According to r2SCAN, Mg2PtSrSi (I4mm, tetragonal) has a unit cell volume (10 atoms) of 221.4 Å³.

At the GFN1-xTB (tight binding) level, Nb6Ta (I4/mmm, tetragonal) shows a unit cell volume (14 atoms) of 262.8 Å³.

According to AM05, Al3AuZr2 (R-3m, rhombohedral) has a unit cell volume (hexagonal axes, Z = 3) of 312.8 Å³ and a volume per atom of 17.38 Å³.

At the r2SCAN level, Mo5CrZrP4 (Amm2, orthorhombic) (remark: doubtful) shows a unit-cell volume (22 atoms) of 323.8 Å³ and a volume per atom of 14.72 Å³.